Computed values

1. Sn$_{8}$NiPd (space group C222, no. 21): MACE-MPA-0 (machine-learned potential) conventional cell volume 479.0 Å³, number of atoms in the cell 20, volume per atom 23.95 Å³
2. Ca9Bi3N2 (space group P-3m1): r²SCAN conventional cell volume 363.3 Å³, number of formula units Z 1
3. hafnium monosilicide (space group Cmmm, no. 65): PBE conventional cell volume (4 atoms) 70.66 Å³
4. wurtzite cadmium selenide (space group P6$_{3}$mc, no. 186): PBE conventional cell volume (Z = 2) 119.4 Å³